r2SCAN+rVV10 run on BaMoO3(110)/Lu2Sn2O7(110) stack finished: shortest distance across = 1.95 Å, interface dipole = -0.260 eV
r2SCAN+rVV10 run on BaAu2Se2 in I41/amd finished: energy above hull = 22 meV/atom, cohesive energy = 4.02 eV/atom, density = 7.91 g/cm³, formation energy with spin-orbit coupling = -0.950 eV/atom
r²SCAN run on YBO2Se in Cmc21, self-trapped hole (remark: no self-trapped carrier was found) finished: trapping energy = 0.00 eV
HSE06 run on c-Si, Bi_Si–Ge_Si center finished: binding energy (positive if they attract) (Bi_Si(+1) + Ge_Si(0) → Bi_Si–Ge_Si(+1)) = 0.03 eV
r²SCAN run on La3Rh4In2 in C2/m finished: mean Bader charge (La) = 1.40 e, mean Bader charge (Rh) = -1.08 e, mean Bader charge (In) = 0.07 e
r²SCAN run on Sr2MnN3 in P-1, for T = 300 K finished: lattice thermal conductivity = 3.6 W/(m K), isotopically pure lattice thermal conductivity = 3.6 W/(m K), lattice thermal conductivity in 100 nm grains = 2.6 W/(m K), lattice thermal diffusivity = 1.7 mm²/s, isochoric heat capacity = 2.13 MJ/(m³ K), heat capacity weighted anharmonic linewidth percent of frequency = 2.1
r²SCAN run on RhPd3Cu2 in P4/mmm finished: magnetisation = 0.25 T, spin polarisation at Fermi level = -33 %
r2SCAN+rVV10 run on RuSF in P3m1 (remark: without LO-TO splitting) finished: top optical phonon = 413 cm⁻¹
HSE06+SOC run on ZnBeSe2 in P-4m2, electrons finished: highest power factor over relaxation time (with a coefficient of at least 100 microvolt per K, 300 K) = 10 ×10¹⁰ W/(m K² s), highest power factor over relaxation time (with a coefficient of at least 100 microvolt per K, 600 K) = 30 ×10¹⁰ W/(m K² s)
r²SCAN run on Ti6Al2N in P-3m1 finished: log moment slope with log volume = 1.86, hydrostatic bulk modulus = 136 GPa
r2SCAN+rVV10 run on GaAsSeS3 in P1 finished: energy of formation = -0.33 eV per atom
r2SCAN+rVV10 run on HgCdTe2(001) [zincblende (100)]/ZnSb2O6(100) stack finished: work of separation = 0.515 J/m², shortest distance across = 2.70 Å, interface dipole = -0.975 eV